We ran mBEEF on Cd3 Mg2 S5 (space group I-4m2) and found that its unit cell volume is 488.6 Å³ and its number of formula units Z is 2.
We ran PBEsol+U on F6 Ni1 Sr1 (space group R-3) and found that its unit cell volume (hexagonal axes) is 328.2 Å³ and its number of formula units Z is 3.
We ran DFT-PBEsol on YAl2 (space group Fd-3m) and found that its unit cell volume (Z = 8) is 476.1 Å³.
We ran DFT (LDA) on Cr1 Cu2 S4 (space group I-42m) and found that its unit cell volume (Z = 2) is 248.0 Å³.
We ran r2SCAN+rVV10 on Ba2 Se4 V1 (space group P21/m) and found that its unit cell volume (Z = 2) is 421.4 Å³ and its volume per atom is 30.10 Å³.
When Ge5 S8 Sn3 (space group Cm) is calculated with DFT-PBEsol, the unit cell volume is 666.8 Å³ and the number of formula units Z is 2.
We ran PET-OMat-S+D3(BJ) (machine-learned potential) on Y2ScInN4 (space group I4/mmm) and found that its unit cell volume is 212.6 Å³ and its number of formula units Z is 2.
We ran MACE-MPA-0 (machine-learned potential) on Al8 C2 O3 S5 (space group P1) and found that its unit cell volume is 294.6 Å³ and its number of formula units Z is 1.
When Co4 Si1 V3 (space group Pmmm) is calculated with MACE-MPA-0 (machine-learned potential) (remark: doubtful: it relaxed to a cell whose proportions differ from the given one's by over 8%), the unit cell volume (8 atoms) is 92.94 Å³.
We ran WC on F1 Li2 Na1 Te1 (space group P4/mmm) and found that its unit cell volume is 84.39 Å³ and its number of formula units Z is 1.
When Al3 Ge2 La2 Lu1 Ni1 (space group Amm2) is calculated with DFT-r2SCAN, the unit cell volume (18 atoms) is 377.4 Å³.
When LuIrO4 (space group P21/c) is calculated with DFT-r2SCAN, the unit cell volume (Z = 4) is 282.5 Å³ and the volume per atom is 11.77 Å³.
When O5 Ta2 (space group Cmcm) is calculated with PBE+D3(BJ), the unit cell volume (Z = 4) is 397.3 Å³ and the volume per atom is 14.19 Å³.
We ran DFT-r2SCAN on Ge1 N1 Ni7 (space group Pmma) and found that its unit cell volume (18 atoms) is 192.1 Å³.
We ran PET-OMat-S (machine-learned potential) on rutile VO2 and found that its unit cell volume (Z = 2) is 61.82 Å³.
We ran PET-OMat-S (machine-learned potential) on Ge2 Mn1 Nd2 Re1 (space group P-4m2) and found that its unit cell volume (Z = 1) is 127.2 Å³.
We ran r2SCAN+rVV10 on O6 Pb1 Pd1 Pt2 (space group Cmmm) and found that its unit cell volume (Z = 2) is 246.9 Å³.
When VW2AlC2 (space group P63/mmc) is calculated with DFT-PBEsol, the unit cell volume (12 atoms) is 139.9 Å³ and the volume per atom is 11.66 Å³.
We ran SevenNet-l3i5 (machine-learned potential) on Li9BiSb2 (space group Immm) and found that its unit cell volume is 433.3 Å³ and its number of atoms in the cell is 24.
We ran DFT-PBEsol on Co1 La2 O6 Ti1 (space group P4/mmm) and found that its unit cell volume is 113.7 Å³ and its number of formula units Z is 1.
When CrMoN2 (space group Pmm2) is calculated with DFT-PBE, the unit cell volume (Z = 1) is 36.70 Å³.
When LiBa2AlS4 (space group P21/m) is calculated with DFT-r2SCAN, the unit cell volume (Z = 2) is 400.0 Å³.
We ran PET-MAD-S 1.6 (machine-learned potential) on Ga2 Li3 (space group R-3m) and found that its unit cell volume (hexagonal axes, Z = 3) is 225.3 Å³.
We ran DFT-r2SCAN on Ga4NP2Bi (space group R3m) and found that its unit cell volume (hexagonal axes) is 490.4 Å³ and its number of atoms in the cell is 24.